Computed values

At the DFT-HSE06 level, a cadmium tin phosphide (110) (I-42d)/copper(I) iodide (110) (F-43m) junction (remark: not checked against measurements) shows a VBO (CdSnP2 relative to CuI) of -0.27 eV and a CBO (CdSnP2 relative to CuI) of -1.61 eV.
At the r2SCAN+rVV10 with HSE06 band edges level, an aluminum phosphide (111)A (F-43m)/zinc sulfide (0001)B (P6_3mc) [4H polytype] junction shows a VBO (AlP relative to ZnS) of 0.34 eV and a CBO (AlP relative to ZnS) of -0.84 eV.
According to r2SCAN+rVV10 with HSE06 band edges, a cadmium sulfide (111)A (F-43m)/ferric oxide (0001) (R-3c) junction has a VBO (CdS relative to Fe2O3) of 0.16 eV and a CBO (CdS relative to Fe2O3) of -1.17 eV.
According to r2SCAN+rVV10 with HSE06 band edges, R-3c Al2O3(0001) on R-3m Bi2Te2Se(0001) has a VBO (Al2O3 relative to Bi2Te2Se) of -2.40 eV and a CBO (Al2O3 relative to Bi2Te2Se) of 5.50 eV.
At the r2SCAN+rVV10 with HSE06 band edges level, a lanthanum oxyselenide (0001) (P-3m1)/CaGa4O7(110) (C2/c) junction shows a VBO (La2O2Se relative to CaGa4O7) of 2.09 eV and a CBO (La2O2Se relative to CaGa4O7) of 0.861 eV.
At the r2SCAN+rVV10 with HSE06 band edges level, a zirconia(110) (Pca2_1)/scandium oxide (110) (Ia-3) junction shows a VBO (ZrO2 relative to Sc2O3) of 0.283 eV and a CBO (ZrO2 relative to Sc2O3) of 0.0988 eV.
According to r2SCAN+rVV10 with HSE06 band edges, a K2PtS2(011) (Immm)/lithium nitride (10-10) (P6/mmm) junction has a VBO (K2PtS2 relative to Li3N) of -1.11 eV and a CBO (K2PtS2 relative to Li3N) of -0.71 eV.
According to r2SCAN+rVV10 with HSE06 band edges, a BaZrN2(001) (P4/nmm)/indium phosphide (100) (F-43m) junction has a VBO (BaZrN2 relative to InP) of -0.908 eV and a CBO (BaZrN2 relative to InP) of -0.306 eV.
According to r2SCAN+rVV10 with HSE06 band edges, a magnesium bromide (0001) (P-3m1)/cadmium bromide (0001) (P6_3mc) [4H polytype] junction has a VBO (MgBr2 relative to CdBr2) of -0.170 eV and a CBO (MgBr2 relative to CdBr2) of 1.40 eV.
According to r2SCAN+rVV10 with HSE06 band edges, a silicon(111) (Fd-3m)/zirconium disulfide (0001) (P-3m1) junction has a VBO (Si relative to ZrS2) of 0.75 eV.
At the r2SCAN+rVV10 with HSE06 band edges level, R-3m RbNdS2(0001) on Pnma MgB4(100), fit 2 (remark: 4f levels left out) shows a VBO (RbNdS2 relative to MgB4) of -2.74 eV and a CBO (RbNdS2 relative to MgB4) of -0.336 eV.
At the r2SCAN+rVV10 with dielectric-dependent hybrid r2SCAN band edges level, F-43m BeTe(110) on Fd-3m Si(110) shows a VBO (BeTe relative to Si) of -0.50 eV.
According to r2SCAN+rVV10 with HSE06 band edges, an iron borate (0001) (R-3c)/potassium selenide (111) (Fm-3m) junction has a VBO (FeBO3 relative to K2Se) of -2.24 eV and a CBO (FeBO3 relative to K2Se) of -1.47 eV.
At the r2SCAN+rVV10 with HSE06 band edges level, a potassium tetrachloroplatinate (111) (P4/mmm)/potassium tetrachloropalladate(II) (111) (P4/mmm) junction shows a VBO (K2PtCl4 relative to K2PdCl4) of 0.765 eV and a CBO (K2PtCl4 relative to K2PdCl4) of 0.788 eV.
At the r2SCAN+rVV10 with HSE06 band edges level, a sodium fluoride (100) (Fm-3m)/Na2PtO2(010) (Immm) junction shows a VBO (NaF relative to Na2PtO2) of -4.74 eV and a CBO (NaF relative to Na2PtO2) of 0.912 eV.
At the r2SCAN+rVV10 with HSE06 band edges level, a gallium oxide (0001) (R-3c)/SnSb2Te4(0001) (R-3m) junction shows a VBO (Ga2O3 relative to SnSb2Te4) of -2.11 eV and a CBO (Ga2O3 relative to SnSb2Te4) of 2.30 eV.